{"formula": "VMnRuSi", "sg": "F4̄3m", "xc": "r2SCAN", "electrons per atom (filled shells, V 3d)": 3.8, "band centre from the Fermi level (filled shells, V 3d) [eV]": -2.85, "electrons per atom (filled shells, Mn 3d)": 6.1, "band centre from the Fermi level (filled shells, Mn 3d) [eV]": -1.65, "electrons per atom (filled shells, Ru 4d)": 7.5, "band centre from the Fermi level (filled shells, Ru 4d) [eV]": -3.53}
{"formula": "SrZnUO₅", "sg": "C2/c", "xc": "r2SCAN", "electrons per atom (filled shells, O 2p)": 4.8, "band centre from the valence band top (filled shells, O 2p) [eV]": -2.27}
{"formula": "Y₂Mg₃Cu₂", "sg": "C2/m", "xc": "r2SCAN", "electrons per atom (filled shells, Y 4d)": 2.4, "band centre from the Fermi level (filled shells, Y 4d) [eV]": -1.73, "electrons per atom (filled shells, Cu 3d)": 9.7, "band centre from the Fermi level (filled shells, Cu 3d) [eV]": -3.36}
{"formula": "MnPd₆Sb", "sg": "P4/mmm", "xc": "r2SCAN", "electrons per atom (filled shells, Mn 3d)": 5.4, "band centre from the Fermi level (filled shells, Mn 3d) [eV]": -2.99, "electrons per atom (filled shells, Pd 4d)": 9.4, "band centre from the Fermi level (filled shells, Pd 4d) [eV]": -2.69, "electrons per atom (filled shells, Sb 5s)": 1.6, "band centre from the Fermi level (filled shells, Sb 5s) [eV]": -9.80}